r2SCAN+rVV10 run on TlBaPb2Cl8 (space group Pmmm) finished: cell volume = 346.2 Å³, number of atoms in the cell = 12
DFT (PBEsol) run on CeSeBr (space group P4/nmm) finished: cell volume (6 atoms) = 151.7 Å³, volume per atom = 25.28 Å³
DFT (r2SCAN) run on YRhZn (space group Pnma) finished: cell volume = 224.2 Å³, number of atoms in the cell = 12
DFT (PBEsol) run on BaCuP (space group P-6m2) finished: cell volume = 66.98 Å³, number of atoms in the cell = 3
DFT (r2SCAN) run on GaTi3N2 (space group P63/mmc) finished: cell volume (12 atoms) = 141.0 Å³
DFT (r2SCAN) run on Ir2TiGe (space group I4/mmm) finished: cell volume = 115.0 Å³, number of atoms in the cell = 8
r2SCAN+rVV10 run on C18H26Cl2N2 (space group P-1) finished: cell volume = 429.6 Å³, number of atoms in the cell = 48
DFT (PBE) run on ScLu2AlO6 (space group R3) finished: cell volume (hexagonal axes, Z = 3) = 354.9 Å³
BLYP run on LiCa3OsO6 (space group R-3c) finished: cell volume (hexagonal axes) = 846.1 Å³, number of formula units Z = 6, volume per atom = 12.82 Å³
r2SCAN+rVV10 run on Cu3SnTe4 (space group I-42m) finished: cell volume = 434.2 Å³, number of atoms in the cell = 16
DFT (r2SCAN) run on scandium chromite (ScCrO3) (space group Pnma) finished: cell volume = 198.6 Å³, number of atoms in the cell = 20, volume per atom = 9.930 Å³
DFT (PBEsol) run on Sc2AlN3 (space group Cmc21) finished: cell volume = 290.9 Å³, number of atoms in the cell = 24
HISS run on Ga2AlIn2Sb5 (space group R3m) finished: cell volume (hexagonal axes, 30 atoms) = 925.0 Å³, volume per atom = 30.83 Å³
DFT (PBEsol) run on Ca2Rh2Fe2AsP3 (space group C2) finished: cell volume = 305.3 Å³, number of formula units Z = 2
PET-MAD-S 1.6 (machine-learned potential) run on RuAl2 (space group Fddd) finished: cell volume (24 atoms) = 331.1 Å³, volume per atom = 13.80 Å³
r2SCAN+rVV10 run on La9Bi5O5 (space group P4/n) finished: cell volume = 1043 Å³, number of formula units Z = 2, volume per atom = 27.45 Å³
DFT (r2SCAN) run on Rb3LaBr6 (space group R-3c) finished: cell volume (hexagonal axes) = 2535 Å³, number of formula units Z = 6
DFT (r2SCAN) run on protactinium(V) oxide (Pa2O5) (space group Cmmm) finished: cell volume = 260.5 Å³, number of formula units Z = 2
DFT (PBE) run on beta-silicon nitride (space group P63/m) finished: cell volume = 148.9 Å³, number of formula units Z = 2
DFT (r2SCAN) run on MnFe15 (space group Pm-3m) finished: cell volume (16 atoms) = 188.3 Å³
DFT (r2SCAN) run on RbKAgF6 (space group Cm) finished: cell volume = 283.3 Å³, number of formula units Z = 2
DFT (r2SCAN) run on Mn6WO12 (space group R-3) finished: cell volume (hexagonal axes, Z = 3) = 586.5 Å³
MACE-MPA-0 (machine-learned potential) run on Ru6AgNi (space group P-6m2) finished: cell volume (8 atoms) = 110.4 Å³
SevenNet-0 (machine-learned potential) run on CoPt2NiSi2 (space group R3m) (remark: doubtful: it relaxed to a cell whose proportions differ from the given one's by over 8%) finished: cell volume (hexagonal axes) = 250.2 Å³, number of formula units Z = 3, volume per atom = 13.90 Å³
PET-MAD-S 1.6 (machine-learned potential) run on Si3C (space group P63mc) finished: cell volume = 116.6 Å³, number of atoms in the cell = 8
DFT (r2SCAN) run on Ba2EuZn2 (space group Cmcm) finished: cell volume (Z = 4) = 750.2 Å³
DFT (r2SCAN) run on YScO3 (space group R3c) finished: cell volume (hexagonal axes) = 387.3 Å³, number of atoms in the cell = 30
r2SCAN+U run on BaFe2F7 (space group P-1) finished: cell volume (20 atoms) = 269.6 Å³, volume per atom = 13.48 Å³
DFT (PBEsol) run on cobalt distannide (CoSn2) (space group I4/mcm) finished: cell volume (12 atoms) = 212.9 Å³, volume per atom = 17.74 Å³
DFT (r2SCAN) run on NbPt5 (space group Cmmm) finished: cell volume = 186.7 Å³, number of formula units Z = 2
DFT (PBE) run on rutile niobium dioxide finished: cell volume = 73.63 Å³, number of atoms in the cell = 6
DFT (PBEsol) run on Ru3CuAl2 (space group P4/mmm) finished: cell volume = 77.73 Å³, number of atoms in the cell = 6